r²SCAN predicts that CuScTi2S6 (space group P312) has a net moment per formula unit of 0.00 μB.

GGA-PBE predicts that As1 Ho1 (space group Fm-3m) (remark: 4f moments left out) has a net moment per formula unit of 0.00 μB.

r²SCAN predicts that UBe14C8 (space group P-3m1) (remark: the magnetic order is undecided) has a net moment per formula unit of 0.08 μB.

PW91 predicts that rutile VO2 (space group P42/mnm) has a net moment per formula unit of 1.00 μB.

r²SCAN gives Fe3 Mo2 O18 V3 (space group P21/m) (remark: the magnetic order is undecided) a net moment per formula unit of 0.00 μB.

GGA-PBE gives Li5 Pd1 (space group P63/mmc) a net moment per formula unit of 0.00 μB.

r²SCAN gives La1 Nb3 O9 (space group C2/m) a net moment per formula unit of 0.00 μB.

revPBE+D3 gives Bi2 Mn1 Te4 (space group R-3m) (remark: D3 may have made this false; in its own antiferromagnetic order) a net moment per formula unit of 0.00 μB.

r2SCAN+U predicts that Au1 Co1 F6 (space group I4/m) has a net moment per formula unit of 0.00 μB.

vdW-DF-cx gives C1 Gd2 (space group R-3m) a net moment per formula unit of 15.3 μB.

BEEF-vdW predicts that Ge1 Mn1 O6 Sc2 (space group R3) (remark: other calculations of this phase find no net moment) has a net moment per formula unit of 5.0 μB.

r²SCAN predicts that GaZr3N5 (space group Cmcm) has a net moment per formula unit of 0.00 μB.